{"formula": "K6PtAs2", "sg": "R-3m", "xc": "r²SCAN+rVV10", "first-neighbor distance r(Pt–As) [Å]": 2.51, "first-neighbor distance r(K–As) [Å]": 3.25, "nearest-neighbour K–K distance [Å]": 3.35}